* gamma-pentaniobium trisilicide: r2SCAN cell volume (Z = 2) 259.5 Å³
* ordered Zr$_{0.5}$Ti$_{0.5}$Si$_{2}$ (P2/c): PBEsol unit cell volume 180.8 Å³, number of atoms in the cell 12
* monoclinic barium bismuth oxide (C2/m): vdW-DF2 unit cell volume (Z = 4) 372.5 Å³, volume per atom 18.63 Å³
* β-brass (ZnCu): PW91 unit cell volume 26.05 Å³, number of formula units Z 1
* SnPdMg (F-43m): r2SCAN unit-cell volume (12 atoms) 250.1 Å³, volume per atom 20.84 Å³
* NiCuAuSe (I4/mmm): r2SCAN+rVV10 volume of the conventional unit cell 253.0 Å³, number of formula units Z 4
* Al$_{2}$AgCo (Cmme): EAM (force field) (remark: doubtful: it relaxed to a cell whose proportions differ from the given one's by over 8%) unit cell volume (Z = 4) 245.8 Å³
* GaAl$_{2}$Zn$_{6}$V$_{3}$ (C2/m): PBEsol conventional cell volume (24 atoms) 324.8 Å³
* CrSc$_{22}$GdTe$_{12}$Se$_{24}$ (Pmm2): r2SCAN+rVV10 volume of the unit cell (60 atoms) 1595 Å³
* YMg9Zn3 (C2/m): r2SCAN unit-cell volume (26 atoms) 536.1 Å³
* Sn$_{2}$HfSSe$_{5}$ (Cm): SevenNet-l3i5+D3(BJ) (machine-learned potential) unit cell volume (Z = 2) 450.1 Å³
* Al$_{2}$SrGeO$_{6}$ (C2/m): r2SCAN volume of the unit cell (20 atoms) 245.2 Å³
* GaHgSeTe (P-6m2): PBE+D3(BJ) volume of the unit cell 216.2 Å³, number of atoms in the cell 8, volume per atom 27.03 Å³
* Sr2F3Cl (R3m): PBE unit cell volume (hexagonal axes, 18 atoms) 372.0 Å³, volume per atom 20.67 Å³
* Mo$_{4}$YN$_{5}$ (P4/mmm): r2SCAN cell volume 237.2 Å³, number of atoms in the cell 20
* Cd$_{2}$Si (Fm-3m): LDA unit cell volume (12 atoms) 247.5 Å³
* AgTiSc (P4/nmm): BEEF-vdW cell volume V (6 atoms) 117.6 Å³
* Ni(NO3)2 (R-3): r2SCAN+U+rVV10 conventional cell volume (hexagonal axes) 280.0 Å³, number of atoms in the cell 27
* KRbCs$_{4}$P$_{2}$ (P-62m): HSE06 volume of the unit cell (24 atoms) 1040 Å³, volume per atom 43.33 Å³
* NiRuSi$_{2}$ (P2$_{1}$): MACE-MPA-0 (machine-learned potential) conventional cell volume 97.38 Å³, number of formula units Z 2, volume per atom 12.17 Å³
* Sr2Pb (Fm-3m): WC unit cell volume (12 atoms) 509.3 Å³
* SnPb$_{4}$Se$_{4}$Te (Cm): PBEsol (remark: doubtful: it relaxed to a cell whose proportions differ from the given one's by over 8%) unit cell volume 578.1 Å³, number of formula units Z 2
* Al$_{2}$In$_{2}$P$_{3}$As (P3m1): r2SCAN+rVV10 volume of the conventional unit cell 187.4 Å³, number of formula units Z 1
* Zn3SnTe4 (I-42m): PBEsol unit cell volume (Z = 2) 505.4 Å³
* Mg$_{7}$Y$_{4}$Si$_{6}$ (C2/m): r2SCAN cell volume V (Z = 2) 723.9 Å³, volume per atom 21.29 Å³
* Mg3Pd4Zn (I4/mmm): r2SCAN conventional cell volume (16 atoms) 242.7 Å³
* Mg$_{6}$LaSi$_{2}$ (P4/mmm): r2SCAN volume of the conventional unit cell (Z = 1) 197.8 Å³
* ZnTlInO4 (R3m): PBE unit-cell volume (hexagonal axes, 21 atoms) 297.8 Å³, volume per atom 14.18 Å³
* Ge$_{7}$Si (P-43m): PET-OMat-S (machine-learned potential) unit cell volume 187.3 Å³, number of formula units Z 1
* Li2(NH3)CN2 (P1): r2SCAN+D4 unit cell volume 95.76 Å³, number of atoms in the cell 9
* POF (P2$_{1}$): r2SCAN+D3(BJ) cell volume V (Z = 2) 93.06 Å³
* MoCoNi (P3m1): EAM (force field) unit-cell volume (Z = 1) 39.13 Å³